Calculated properties

We ran r2SCAN on Ba2SrTaO6 (C2/m) and found that its calculated whole band gap of the insulating spin is 4.96 eV.